We ran DFT (r2SCAN) on a (01-15) slab of Cu1 Hf6 N4 (space group R-3m) (remark: perhaps lowered by a distortion) and found that its γ_surf is 2.13 J/m2.
We ran DFT (r2SCAN) on a (210) slab of sigma-phase Ta11Pt4 and found that its γ_surf is 2.92 J/m2.
When a (211) slab of B1 F7 S1 (space group P23) is calculated with r2SCAN+rVV10, the γ_surf is 0.09 J/m2.
When the (001) surface of Y3Pt2Ni (space group P21/m) (10.5 Å film) is calculated with MACE-MPA-0 (machine-learned potential), the γ_surf is 1.14 J/m2.
We ran r2SCAN+rVV10 on a (0001) slab of Cd2 F6 Hg1 (space group P3112) and found that its γ_surf is 0.57 J/m2.
When a (02-21) slab of Al3 La3 Li1 Se14 Y3 (space group P3) is calculated with r2SCAN+rVV10, the γ_surf is 0.71 J/m2.
We ran DFT-LDA on a (110) slab of Si4 W3 (space group I4/mmm) and found that its γ_surf is 2.60 J/m2.
We ran DFT (r2SCAN) on a (210) slab of Ga1 Mn1 Si1 (space group Pnma) (NM calculation) and found that its γ_surf is 1.74 J/m2.
We ran DFT (r2SCAN) on a (10-10) slab of Bi3 Ca5 O12 (space group P-62m) (top layer O, then O and CaBi) and found that its γ_surf is 0.83 J/m2.
When a (111) slab of L12 FeNi3 (space group Pm-3m) (top layer FeNi3, then FeNi3) is calculated with DFT (r2SCAN), the γ_surf is 2.26 J/m2.
We ran r2SCAN+rVV10 on a (101) slab of Rb2 Sn1 Te4 (space group Pnma) and found that its γ_surf is 0.25 J/m2.
We ran DFT (r2SCAN) on a (112) slab of Re2 Si3 (space group I4/mmm) and found that its γ_surf is 2.26 J/m2.
We ran DFT (PBEsol) on the (11-21) surface of MgPtGe (space group P-62m) and found that its γ_surf is 1.06 J/m2.
We ran r2SCAN+rVV10 on a (11-20) slab of As1 B4 P3 (space group P63mc) and found that its γ_surf is 1.78 J/m2.
When a (22-1) slab of Ca1 F4 Mg1 (space group C2/c) is calculated with DFT (r2SCAN), the γ_surf is 0.66 J/m2.
We ran DFT (r2SCAN) on a (101) slab of Ag1 K4 S4 Tl1 (space group I222) (remark: may be polar) and found that its γ_surf is 0.35 J/m2.
We ran DFT (r2SCAN) on a (110) slab of Pt1 Rb2 (space group Fm-3m) and found that its γ_surf is 0.23 J/m2.
We ran DFT (r2SCAN) on a (010) slab of Cu1 Ga2 Ti3 (space group Cmmm) and found that its γ_surf is 1.61 J/m2.
We ran DFT (r2SCAN) on a (10-11) slab of Al3 Hf2 Mo1 (space group R-3m) and found that its γ_surf is 2.04 J/m2.
When a (110) slab of Au1 Ba3 (space group Cmcm) (12.6 Å thick) is calculated with r2SCAN+rVV10, the γ_surf is 0.54 J/m2.
We ran DFT (r2SCAN) on the (331) surface of Ca6CBi2 (space group Fm-3m) and found that its γ_surf is 0.77 J/m2.
We ran DFT (r2SCAN) on the (201) surface of Sr2Nb2O7 (space group P-1) and found that its γ_surf is 0.72 J/m2.
When a (11-20) slab of P2 Sc1 Zr1 (space group R-3m) (9.2 Å thick) is calculated with OFR2 (remark: doubtful: it includes the strain energy of another functional's geometry), the γ_surf is 1.66 J/m2.
When a (10-10) slab of Cu2 Pt1 (space group P-3m1) (4.6 Å thick) is calculated with hybrid DFT (HSE06) (remark: doubtful: it includes the strain energy of another functional's geometry), the γ_surf is 1.81 J/m2.
We ran DFT (r2SCAN) on a (301) slab of Co5 Pt4 (space group I4/mmm) and found that its γ_surf is 1.87 J/m2.
When a (10-11) slab of Hf2 S1 (space group P63/mmc) is calculated with DFT (r2SCAN), the γ_surf is 1.91 J/m2.
When the (131) surface of HfNbBC (space group Cmcm) is calculated with DFT (r2SCAN), the γ_surf is 2.78 J/m2.
We ran r2SCAN+D4 on a (041) slab of Se5 Ti1 (space group Cmcm) and found that its γ_surf is 0.22 J/m2.
We ran r2SCAN+rVV10 on a (110) slab of Hf1 Mg2 O4 (space group P4122) (remark: may be polar) and found that its γ_surf is 2.16 J/m2.
We ran DFT (r2SCAN) on a (107) slab of Ac2 Ca5 (space group I4/mmm) and found that its γ_surf is 0.55 J/m2.
We ran DFT (r2SCAN) on a (001) slab of Al2 C2 Sr1 (space group I4/mmm) (remark: may be polar) and found that its γ_surf is 1.91 J/m2.
We ran DFT (r2SCAN) on a (111) slab of B1 Ir6 Zr2 (space group Fm-3m) (top layer ZrIr3, then B) and found that its γ_surf is 2.56 J/m2.